Crystal	Symmetry	Method	Total magnetic moment [μB per formula unit]
triclinic Zr$_9$O	P$\bar{1}$	r2SCAN	0.00